* tetragonal S12A7 (Sr12Al14O33) [No. 82], Zn replacing Al: r2SCAN, against HSE06's band edges defect acceptor level above the valence band edge 1.22 eV, distance of the deepest charge transition level from the closer band edge 1.22 eV
* monoclinic zirconium trichloride (ZrCl3) [No. 12], 600 K: r2SCAN+rVV10 frequency at which the normalised accumulated lattice thermal conductivity for 100 nm crystallites reaches 50% 43 cm-1, frequency at which the normalised accumulated lattice thermal conductivity for 100 nm crystallites reaches 90% 116 cm-1
* cubic Mg3NF3 [No. 221], 300 K: r²SCAN frequency at which the normalised accumulated lattice thermal conductivity reaches 50% 113 cm-1, frequency at which the normalised accumulated lattice thermal conductivity reaches 90% 268 cm-1
* triclinic YbGe2VO7 [No. 1]: r2SCAN+U energy above the convex hull 38 meV/atom, density 5.87 g cm⁻³, ΔH_f (incl. SOC) -2.449 eV atom⁻¹
* hexagonal Zr3RhPd2Al3 [No. 189]: r²SCAN reflectance at a wavelength of 450 nm 50 %, reflectance at a wavelength of 550 nm 54 %, reflectance at a wavelength of 633 nm 58 %, reflectance at a wavelength of 650 nm 59 %
* tetragonal TbCo4B4 [No. 137]: r²SCAN electric field gradient V_zz at Co -2.19 ×10²¹ V/m², quadrupole asymmetry parameter for cobalt 0.78, Co quadrupolar coupling constant C_Q (absolute value) 22.2 MHz, position of the highest-frequency peak in the cobalt NQR spectrum 4.45 MHz, electric field gradient V_zz at B -0.58 ×10²¹ V/m², quadrupole asymmetry parameter for boron 0.32
* trigonal Ba3Hf2TiO9 [No. 164], (10-10) surface plane, top layer a half layer of O, then BaHfO, 2 O and BaHfO, from the bulk band edges: HSE06 surface ionisation energy 7.2 eV
* cubic MoCu3 [No. 225]: SevenNet-0 (machine-learned potential) ΔH_f 0.3 eV atom⁻¹